Computed values

crystal  space group  case  functional  remark  result
GaN  -  Zn_Ga–F_N  HSE06  -  metastable trap level Et − Ev (0/−) 2.90 eV; metastable trap depth Ec − Et (0/−) 0.29 eV
monoclinic HfO₂  P2₁/c  S_O–N_O  r2SCAN  a level of N_O–S_O may be missing  metastable trap level Et − Ev (2+/+) 1.03 eV; metastable trap level Et − Ev (+/0) 2.81 eV; metastable trap level Et − Ev (0/−) 1.41 eV
β-N₄Si₃  P6₃/m  P_Si–Ge_Si  r2SCAN  -  metastable trap level Et − Ev (+/0) 3.89 eV; metastable trap level Et − Ev (0/−) 2.68 eV; metastable trap level Et − Ev (−/2−) 4.65 eV
beta-Ga₂O₃  C2/m  S_O–Al_Ga  HSE06  the host may rearrange around Al_Ga–S_O(+4)  metastable trap level Et − Ev (5+/4+) 0.10 eV; metastable trap depth Ec − Et (5+/4+) 4.08 eV; metastable trap level Et − Ev (4+/3+) 1.90 eV; metastable trap depth Ec − Et (4+/3+) 2.28 eV